Calculated properties

When Ge2TeS3 [Cmm2] is calculated with r2SCAN+rVV10, the cell volume V is 307.7 Å³, the number of formula units Z is 2 and the volume per atom is 25.64 Å³.